CaCu2Al [R-3m] by PBEsol -> cell volume V (hexagonal axes, 12 atoms) 225.9 Å³, volume per atom 18.82 Å³
zinc-blende HfC [F-43m] by PBEsol -> cell volume V (Z = 4) 124.6 Å³
Cs6OS2 [P-3m1] by PBEsol -> cell volume V 313.4 Å³, number of atoms in the cell 9
TaNb3As4 [C2] by PET-OMAD-S (machine-learned potential) -> cell volume V (16 atoms) 274.8 Å³, volume per atom 17.18 Å³